{"formula": "AgLa7Mn8O24", "sg": "Pm-3m", "xc": "r2SCAN+U", "remark": "has imaginary modes; without LO-TO splitting", "highest zone-center phonon [cm-1]": 620}
{"formula": "R-3m Bi(01-12) on C2/m CuNbO3(110)", "xc": "r2SCAN+rVV10", "shortest distance across [Å]": 2.81, "interface dipole [eV]": -0.64}
{"formula": "As2CoHf2Rh", "sg": "Pm", "xc": "r2SCAN", "distance to the next valence band [eV]": 0.01}
{"formula": "defect chalcopyrite Ga2S4Zn", "case": "H_i", "xc": "r2SCAN with HSE06 band edges", "transition level above valence band (+1/-1) [eV]": 2.55, "transition level below conduction band (+1/-1) [eV]": 0.99}
{"formula": "Sr4AlTaO8", "sg": "Cmmm", "xc": "r2SCAN", "vibrational free energy (50 K) [meV/atom]": 59, "vibrational free energy (100 K) [meV/atom]": 57, "vibrational free energy (200 K) [meV/atom]": 46, "vibrational free energy (298 K) [meV/atom]": 27, "vibrational free energy (600 K) [meV/atom]": -68, "vibrational free energy (1000 K) [meV/atom]": -251}
{"formula": "Cu(111)/N-terminated Ta2N(0001) (ε-Fe2N type) stack", "xc": "r2SCAN+rVV10", "work of separation [J/m²]": 1.98, "work of adhesion (at most twice the metal's surface energy) [J/m²]": 1.98, "contact angle [degrees]": 86.2, "spacing [Å]": 1.56}
{"formula": "CaRe3(OH)3S4·3H2O", "sg": "P-3", "xc": "r2SCAN+rVV10", "rms displacement along one axis at 298 K (Ca) [Å]": 0.105, "rms displacement along one axis at 298 K (Re) [Å]": 0.082, "rms displacement along one axis at 298 K (O) [Å]": 0.137, "rms displacement along one axis at 298 K (H) [Å]": 0.195, "rms displacement along one axis at 298 K (S) [Å]": 0.101}
{"formula": "Ag2AuTi", "sg": "Fmmm", "xc": "HSE06", "computed band gap [eV]": 0.00}
{"formula": "amorphous In58Sn28Mg14 oxide", "xc": "r2SCAN+rVV10", "remark": "a learned potential made the glass", "density [g/cm³]": 6.470, "Young's modulus [GPa]": 111.859, "mean coordination of the cations": 5.621, "mean bond length [Å]": 2.121, "formation energy [eV/atom]": -1.904}
{"formula": "GePt2", "sg": "P6_3/mmc", "case": "in the Ni2Ge lattice", "xc": "SCAN", "density of states within about 0.2 eV of the Fermi level [states/eV per atom]": 0.381}
{"formula": "Ca3LaZn8", "sg": "R3m", "xc": "r2SCAN", "states at the Fermi level [per eV per atom]": 0.49}
{"formula": "Bi3Rh", "sg": "Im-3", "xc": "r2SCAN+rVV10", "plasma frequency [eV]": 1.13, "rms Fermi velocity [×10⁵ m/s]": 4.75, "resistivity times mean free path [×10⁻¹⁶ Ω m²]": 204}